{"compound": "lithium hafnium nitride LiHf2N3", "space_group": "Cmcm", "method": "DFT (r2SCAN)", "unit cell volume (24 atoms) [Å³]": 322.6, "volume per atom [Å³]": 13.44}
{"compound": "magnesium mercury telluride Mg3HgTe4", "space_group": "P-43m", "method": "WC", "unit cell volume [Å³]": 269.3, "number of atoms in the cell": 8}
{"compound": "copper scandium aluminum selenide Cu2ScAlSe4", "space_group": "I-42m", "method": "SevenNet-0 (machine-learned potential)", "unit cell volume [Å³]": 378.7, "number of atoms in the cell": 16, "volume per atom [Å³]": 23.67}
{"compound": "ScAlO3 perovskite", "space_group": "Pnma", "method": "r2SCAN0", "unit cell volume [Å³]": 182.4, "number of atoms in the cell": 20, "volume per atom [Å³]": 9.120}
{"compound": "beta-TeO2", "method": "r2SCAN+rVV10", "unit cell volume [Å³]": 366.7, "number of formula units Z": 8}
{"compound": "Hf2Ti2N4SO", "space_group": "Amm2", "method": "DFT (PBEsol)", "unit cell volume (20 atoms) [Å³]": 334.5}
{"compound": "niobium tantalum vanadium selenide NbTa2VSe8", "space_group": "P-1", "method": "DFT (r2SCAN)", "remark": "not the ground state", "unit cell volume [Å³]": 266.4, "number of atoms in the cell": 12}
{"compound": "manganese chromium vanadium oxide Mn9CrV2O16", "space_group": "C2/m", "method": "PBE+U", "unit cell volume (56 atoms) [Å³]": 672.6}
{"compound": "Zr-Nb-V-W compound Zr4Nb3VW4", "space_group": "P2/m", "method": "DFT (PBEsol)", "unit cell volume [Å³]": 220.4, "number of atoms in the cell": 12}
{"compound": "potassium platinum sulfide KPt2S3", "space_group": "R-3m", "method": "HSEsol", "unit cell volume (hexagonal axes, 36 atoms) [Å³]": 817.2}
{"compound": "C22H2F10O2Se3", "space_group": "P-1", "method": "rVV10", "unit cell volume [Å³]": 1022, "number of formula units Z": 2}
{"compound": "YAl3", "space_group": "R-3m", "method": "DFT (r2SCAN)", "unit cell volume (hexagonal axes) [Å³]": 228.9, "number of formula units Z": 3, "volume per atom [Å³]": 19.07}
{"compound": "Zr2V2GeSi", "space_group": "P4mm", "method": "DFT (PBEsol)", "unit cell volume [Å³]": 97.08, "number of atoms in the cell": 6}
{"compound": "yttrium gallium aluminum oxide Y2GaAlO6", "space_group": "R3", "method": "MACE-MPA-0 (machine-learned potential)", "unit cell volume (hexagonal axes) [Å³]": 358.5, "number of formula units Z": 3}
{"compound": "Fe-Rh-Al-Ga compound FeRh3AlGa", "space_group": "I4/mmm", "method": "hybrid DFT (HSE06)", "unit cell volume (Z = 4) [Å³]": 320.5, "volume per atom [Å³]": 13.35}
{"compound": "TaNb3AsP3", "space_group": "Cm", "method": "PET-OMat-S (machine-learned potential)", "unit cell volume (16 atoms) [Å³]": 264.5}
{"compound": "rock-salt LaS", "method": "SCAN", "unit cell volume (8 atoms) [Å³]": 203.9}
{"compound": "sodium cadmium fluoride Na2CdF4", "space_group": "Cmmm", "method": "DFT (r2SCAN)", "unit cell volume [Å³]": 210.0, "number of atoms in the cell": 14, "volume per atom [Å³]": 15.00}
{"compound": "CoGa2Se4", "space_group": "P-3m1", "method": "r2SCAN+rVV10", "unit cell volume (Z = 1) [Å³]": 154.6}
{"compound": "LaCm3Co8", "space_group": "P-4m2", "method": "DFT (r2SCAN)", "unit cell volume (12 atoms) [Å³]": 193.3}
{"compound": "Ti-Ru compound TiRu5", "space_group": "Amm2", "method": "HSE12s", "unit cell volume [Å³]": 161.6, "number of atoms in the cell": 12}
{"compound": "lithium palladium arsenide LiPd7As2", "space_group": "I4/mmm", "method": "DFT (PBEsol)", "unit cell volume [Å³]": 309.0, "number of formula units Z": 2, "volume per atom [Å³]": 15.45}
{"compound": "Cs2Sr3Ti4O11F2", "space_group": "Fmm2", "method": "r2SCAN+rVV10", "unit cell volume [Å³]": 1229, "number of formula units Z": 4}
{"compound": "InGa4As4Sb", "space_group": "Imm2", "method": "PET-OMAD-S (machine-learned potential)", "unit cell volume (20 atoms) [Å³]": 498.1}